First-principles data

Sn4GeTe4Se (R3m, No. 160), n-type carriers by r2SCAN + spin-orbit coupling (remark: The undoped crystal's own electrons and holes change the coefficient by 10 μV/K or more up to 10¹⁸ per cm³ at 300 K, up to 10¹⁹ at 600 K and up to 10²⁰ at 900 K, and the second set's often at heavier doping and lower temperature too. Those values hang on the gap, and on giving electrons and holes the same relaxation time. r2SCAN usually makes a gap too narrow. HSE06 gives these bands a gap of 0.17 eV) => thermopower at 600 K for a doping level of 1e+18 cm⁻³ -65 uV/K, thermopower at 600 K for a doping level of 1e+19 cm⁻³ -186 uV/K, thermopower at 600 K for a doping level of 1e+20 cm⁻³ -180 uV/K
Au8Al2Ge (C2/m) by DFT-r2SCAN => unsigned quadrupole coupling constant (QCC) of Ge 35.0 MHz, highest NQR transition frequency for Ge 5.81 MHz
O3-NaCoO2 (R-3m, No. 166), -0.5% uniaxial strain along [1-100] by HSE03 => theoretical lowest direct band-gap energy E_dir 3.938 eV
YRuRhGa2 (I-4m2, No. 119) by DFT-r2SCAN => n(Ga 4s) per atom summed over filled states 1.1, DOS-weighted average of E − E_F over occupied Ga 4s states -6.99 eV, n(Ga 4p) per atom summed over filled states 2.2, DOS-weighted average of E − E_F over occupied Ga 4p states -2.91 eV
In2Cu5Ir5 (P2/c), 2 + 2 superlattice by DFT-PBEsol => DOS near E_F (about ±0.4 eV) 0.798 states/eV per atom
Si7C (Amm2, No. 38), -2% biaxial strain in the (010) plane by DFT-PBEsol => lattice constant a 3.556 Å, length of lattice vector b 7.459 Å, lattice constant c 10.14 Å, crystallographic density D_x 2.575 g/cm^3, average nearest-neighbor distance 2.124 Å, shortest center-to-vertex distance in the Si coordination polyhedron 1.975 Å
Hf6FeSi2 (P-62m) by DFT-r2SCAN => plasma energy 3.05 eV, rms band velocity at the Fermi level 2.98 ×10⁵ m/s, ρ_0 × λ 17.4 ×10⁻¹⁶ Ω m², minimum unscreened plasma frequency 2.25 eV, largest principal plasma frequency 4.21 eV, ρ × λ (best axis) 9.93 ×10⁻¹⁶ Ω m²
BaRhSiGe2 (Fmm2, No. 42) by DFT-r2SCAN => cell volume per atom 20.6 Å^3/atom
MgCd2S3 (P-3m1, No. 164), +4.5% biaxial strain in the (0001) plane by PET-MAD-S 1.6 (machine-learned potential) => cell volume per atom 20.4 Å^3/atom
Rb2LiYI6 (Fm-3m, No. 225), on the lattice of Cs2LiYI6 by DFT-r2SCAN => lowest zone-center optical phonon frequency (negative if imaginary) -26.53 1/cm
SrMn2AsP (I4mm, No. 107), at 600 K by DFT-r2SCAN => 100 × F_cubic/F_harmonic at classical thermal displacements 28, percentage share of four-phonon interactions in the scattering of heat-conducting phonons 24, off-diagonal contribution to lattice thermal conductivity in percent 8
SrMgAsF (P4/nmm, No. 129), at 600 K by DFT-r2SCAN => lattice thermal conductivity κ_L 2.6 W m⁻¹ K⁻¹, lattice thermal conductivity κ_pure of isotopically pure material 2.6 W m⁻¹ K⁻¹, lattice thermal conductivity at a grain size of 100 nm 2.1 W m⁻¹ K⁻¹, phonon thermal diffusivity 1.3 mm²/s, volumetric heat capacity at constant volume 1.95 MJ/(m³ K), heat-capacity-weighted anharmonic phonon linewidth as a percentage of frequency 4.1